Task: estimate the PBEsol result for Cd$_3$Sn$_3$S$_4$Se$_2$ (space group P3m1, No. 156).
Answer: unit cell volume 269.4 Å³ and number of atoms in the cell 12

Task: estimate the r2SCAN+U, at 300 K with vibrations result for srebrodolskite (Ca$_2$Fe$_2$O$_5$).
Answer: cell volume V (36 atoms) 453.2 Å³

Task: estimate the r²SCAN result for AgCu2Pt (space group Ama2).
Answer: unit cell volume 224.0 Å³ and number of atoms in the cell 16

Q: What does LAK give for Hf$_2$Ti$_2$As (space group P$\bar{3}$m1, No. 164)?
A: The volume of the unit cell is 102.6 Å³, the number of atoms in the cell is 5 and the volume per atom is 20.53 Å³.

Q: What does r2SCANh give for Be$_8$Cd$_8$Sn$_{16}$BiP$_{31}$ (space group P1, No. 1)?
A: The volume of the unit cell is 1453 Å³ and the number of atoms in the cell is 64.

Q: What does r²SCAN give for Y$_3$NiSb$_3$ (space group I$\bar{4}$m2, No. 119)?
A: The unit-cell volume (Z = 2) is 368.8 Å³.

Q: What does PBE give for ScAlIn$_2$N$_4$ (space group P2/m, No. 10)?
A: The volume of the unit cell is 92.30 Å³, the number of formula units Z is 1 and the volume per atom is 11.54 Å³.

Q: What does PBEsol give for CaNiGe2 (space group Cmcm)?
A: The volume of the unit cell (Z = 4) is 286.4 Å³.

Q: What does HISS give for Fr5CuO2Te (space group P4/mmm)?
A: The cell volume V is 355.5 Å³, the number of atoms in the cell is 9 and the volume per atom is 39.50 Å³.

Q: What does r²SCAN give for LiBC (space group P6$_3$/mmc, No. 194)?
A: The volume of the unit cell (Z = 2) is 45.60 Å³.

Task: estimate the r²SCAN result for Mg$_6$Zr$_2$C (space group P$\bar{3}$m1, No. 164).
Answer: cell volume 381.1 Å³ and number of formula units Z 2

Q: What does r2SCAN+rVV10 give for Rb$_2$LiCl$_3$ (space group Cmcm, No. 63)?
A: The volume of the conventional unit cell (Z = 4) is 654.7 Å³.

Q: What does PBEsol give for CoPd$_2$Al$_3$ (space group P4/mmm, No. 123)?
A: The unit cell volume is 78.99 Å³, the number of atoms in the cell is 6 and the volume per atom is 13.16 Å³.

Task: estimate the LAK result for Ti$_3$Zn$_2$Si (space group P4/mmm, No. 123).
Answer: unit cell volume 92.84 Å³ and number of formula units Z 1

Q: What does r²SCAN give for Mg2RhIn5 (space group Cmcm)?
A: The unit cell volume is 704.3 Å³ and the number of formula units Z is 4.

Task: estimate the r²SCAN result for Pb$_3$Hg$_4$STe$_6$ (space group R3m, No. 160).
Answer: conventional cell volume (hexagonal axes, 42 atoms) 1635 Å³

Task: estimate the r²SCAN result for Sc$_5$Ti$_4$N$_7$ (space group R$\bar{3}$m, No. 166).
Answer: unit cell volume (hexagonal axes, 48 atoms) 565.9 Å³

Q: What does rev-vdW-DF2 give for TiSn$_2$S$_2$Te$_4$ (space group C2/m, No. 12)?
A: The unit-cell volume (18 atoms) is 493.3 Å³.

Q: What does r²SCAN give for Sm$_5$CuBi$_3$ (space group P$\bar{6}$2m, No. 189)?
A: The unit cell volume is 507.4 Å³ and the number of formula units Z is 2.

Task: estimate the r²SCAN result for Ca$_5$Pd$_2$Pb (space group I4/mcm, No. 140).
Answer: unit cell volume 908.2 Å³, number of atoms in the cell 32 and volume per atom 28.38 Å³

Task: estimate the CHGNet 0.3.0 (machine-learned potential) result for Zn$_4$Se$_3$S (space group Pm$\bar{3}$m, No. 221).
Answer: unit cell volume (8 atoms) 148.1 Å³ and volume per atom 18.51 Å³

Task: estimate the HSE06 result for CaLaSi2 (space group Cmcm).
Answer: unit cell volume 397.8 Å³ and number of formula units Z 4

Q: What does r²SCAN give for RbHg(CO$_3$)F (space group P$\bar{6}$m2, No. 187)?
A: The unit cell volume is 107.1 Å³, the number of atoms in the cell is 7 and the volume per atom is 15.30 Å³.

Q: What does MACE-MPA-0+D3(BJ) (machine-learned potential) give for SiSSe (space group Pmm2)?
A: The conventional cell volume (3 atoms) is 70.26 Å³ and the volume per atom is 23.42 Å³.

Q: What does LDA give for B20 RuGe?
A: The unit-cell volume is 110.3 Å³ and the number of formula units Z is 4.

Q: What does GAM give for CaTcF6 (space group Fm-3m)?
A: The cell volume V is 597.7 Å³ and the number of formula units Z is 4.

Q: What does GFN1-xTB (tight binding) give for Al$_6$NP$_5$ (space group P3m1, No. 156)?
A: The volume of the conventional unit cell (12 atoms) is 241.1 Å³.

Q: What does EAM (force field) give for WCo$_3$ (space group R$\bar{3}$m, No. 166)?
A: The unit cell volume (hexagonal axes) is 438.1 Å³ and the number of formula units Z is 9.

Q: What does PET-MAD-S 1.6 (machine-learned potential) give for AlAgZn (space group P$\bar{6}$m2, No. 187)?
A: The conventional cell volume is 48.94 Å³, the number of formula units Z is 1 and the volume per atom is 16.31 Å³.

Q: What does PBEsol give for Pt$_5$NiAu$_4$ (space group P4/mmm, No. 123)?
A: The cell volume is 153.2 Å³ and the number of formula units Z is 1.

Q: What does SevenNet-0+D3(BJ) (machine-learned potential) give for Gd2Zr2O7 (space group C2/m)?
A: The unit cell volume is 369.4 Å³ and the number of formula units Z is 2.

Q: What does HISS give for VW (space group Fd$\bar{3}$m, No. 227)?
A: The unit-cell volume (16 atoms) is 229.2 Å³ and the volume per atom is 14.32 Å³.